Calculated properties

At the PBE level, PtAl3 in Pm-3m shows a volume of the unit cell of 60.70 Å³ and a number of atoms in the cell of 4.